{"compound": "HfZrIrCu", "space_group": "F-43m", "method": "r²SCAN", "volume-normalised absorption cross-section of a small spherical particle in water over 400–700 nm [μm²/μm³]": 20, "volume-normalised absorption cross-section of a small spherical particle in water over 700–1350 nm [μm²/μm³]": 5.6}
{"compound": "IrSb", "space_group": "P63/mmc", "method": "PBEsol + spin-orbit coupling", "plasma energy ħω_p [eV]": 6.2, "rms Fermi velocity √⟨v_F²⟩ [×10⁶ m/s]": 0.75, "electronic density of states N(E_F) for both spin directions [per eV per atom]": 0.50, "Eliashberg coupling constant λ": 0.95, "electron-phonon coupling parameter for transport": 0.95, "median phonon energy weighted by α_tr²F(ω)/ω [meV]": 6.8}
{"compound": "wurtzite InN", "system": "-2.4% [11-20] uniaxial strain", "method": "PBEsol", "lowest zone-centre optic mode frequency (negative when imaginary) [cm⁻¹]": 80.38}
{"compound": "HfFe2Si2(010) slab", "space_group": "Pbcm", "system": "Fe termination above Si", "method": "r²SCAN", "Δz of surface Fe (positive away from the slab center) [Å]": -0.13}
{"compound": "Pd3TlH", "space_group": "Pm-3m", "method": "r²SCAN", "density of states at the Fermi level [per eV per atom]": 0.079}
{"compound": "La2MgNi16(11-20) slab", "space_group": "R3m", "method": "r²SCAN", "surface energy σ [J m⁻²]": 1.87}
{"compound": "Sn2GeTe3", "space_group": "P-3m1", "method": "r2SCAN+rVV10", "occupation n_5s per Sn atom": 1.9, "centre of gravity of the occupied Sn 5s states with respect to the top of the valence band [eV]": -6.74, "occupation n_5p per Sn atom": 2.0, "occupation n_4s per Ge atom": 1.9, "centre of gravity of the occupied Ge 4s states with respect to the top of the valence band [eV]": -7.95, "occupation n_4p per Ge atom": 2.1}
{"compound": "SrGeTeO6", "space_group": "P312", "method": "r²SCAN", "static dielectric constant": 9.0}
{"compound": "Au3Bi2Sb2", "space_group": "C2/m", "method": "r2SCAN+rVV10", "L* value": 85, "a* (CIELAB colour)": 0.00, "yellowness (b*)": 2, "chroma (C*_ab)": 2}
{"compound": "La2NiZnB", "space_group": "P4/mmm", "method": "r2SCAN+SOC", "calculated bandgap energy [eV]": 0.00}
{"compound": "hexagonal GeSb2Te4", "space_group": "R-3m", "system": "(10-14) surface, ending in half a plane of Ge over Te, from the bulk band edges", "method": "HSE06", "surface ionization potential (IP) [eV]": 4.64}
{"compound": "MgAgInSn", "space_group": "Cm", "method": "LDA", "formation energy per atom [eV/atom]": -0.04}